{"compound": "CuZn2InSe4", "space_group": "Fmm2", "method": "DFT-PBEsol", "unit-cell volume (Z = 4) [Å³]": 742.9}
{"compound": "Ga₂GeAs₂", "space_group": "R3m, no. 160", "method": "r2SCAN+rVV10", "unit-cell volume (hexagonal axes) [Å³]": 676.8, "number of atoms in the cell": 30}
{"compound": "CaSb₂TiO₆", "space_group": "R3, no. 146", "method": "TM", "cell volume (hexagonal axes) [Å³]": 435.4, "number of formula units Z": 3}
{"compound": "tantalum niobium vanadium oxide (TaNb₂VO₁₀)", "space_group": "P4̄, no. 81", "method": "DFT-PBEsol", "cell volume V [Å³]": 189.7, "number of formula units Z": 1}
{"compound": "NbTiGe₂As₂", "space_group": "P4mm, no. 99", "method": "DFT-HSE06", "unit cell volume [Å³]": 99.16, "number of formula units Z": 1, "volume per atom [Å³]": 16.53}
{"compound": "Al₃P₂As", "space_group": "P3m1, no. 156", "method": "PET-MAD-S 1.6 (machine-learned potential)", "cell volume V [Å³]": 127.8, "number of formula units Z": 1}
{"compound": "WSSe", "space_group": "C2/m, no. 12", "method": "PET-MAD-S 1.6+D3(BJ) (machine-learned potential)", "cell volume V [Å³]": 466.6, "number of formula units Z": 8, "volume per atom [Å³]": 19.44}
{"compound": "MgSc2Ni", "space_group": "P4/mmm", "method": "HSE03+SOC", "conventional cell volume (4 atoms) [Å³]": 79.27}